Computed values

1. orthorhombic Sc6IrGa2 (space group Immm): r2SCAN enthalpy of formation -0.60 eV atom⁻¹